Compound & Symmetry & Method & Result \\
\hline
zirconium silicate (ZrSiO4) & Cmmm & PET-OMat-S (machine-learned potential) & unit cell volume (Z = 2) 126.4 Å³ \\
Mg12Au2Ga5 & C2/m & r²SCAN & unit cell volume 753.5 Å³; number of atoms in the cell 38 \\
Cr3Pt & P6_3/mmc & rVV10 & unit cell volume 104.4 Å³; number of formula units Z 2 \\
TaV2C2 & P6_3/mmc & PBEsol & unit cell volume 113.5 Å³; number of formula units Z 2 \\
ordered RuSi1.5Ge0.5 & Pn-3m & r²SCAN & unit cell volume 185.1 Å³; number of atoms in the cell 12 \\
tungsten oxytetrachloride (WOCl4) & P-1 & r2SCAN+D3(BJ)-ATM & unit cell volume 292.5 Å³; number of atoms in the cell 12 \\
MgGdSc2Pt2 & C2/m & MACE-MPA-0 (machine-learned potential) & unit cell volume 251.9 Å³; number of atoms in the cell 12 \\
C3H16N6O2S3 & C2/c & r2SCAN+rVV10 & unit cell volume (Z = 4) 1132 Å³; volume per atom 9.430 Å³ \\
HfSiAs & P4/nmm & r²SCAN & unit cell volume 106.0 Å³; number of atoms in the cell 6 \\
W2O5 & C2/c & r²SCAN & unit cell volume (Z = 4) 327.7 Å³ \\
ordered Si0.5Ge0.5O2 & P-3m1 & r2SCAN+rVV10 & unit cell volume 120.4 Å³; number of atoms in the cell 12 \\
AcNiPb & P-6m2 & r²SCAN & unit cell volume 81.81 Å³; number of formula units Z 1 \\
Y5Ru4Ga & P4/mmm & PBEsol & unit cell volume (Z = 1) 195.5 Å³ \\
YScC & P2/m & PET-MAD-S 1.6 (machine-learned potential) & unit cell volume (6 atoms) 122.8 Å³; volume per atom 20.47 Å³ \\
In4GaP4As & Imm2 & SCAN & unit cell volume 497.9 Å³; number of atoms in the cell 20 \\
Ca2Au2AsP & Cm & PBEsol & unit cell volume 256.2 Å³; number of atoms in the cell 12 \\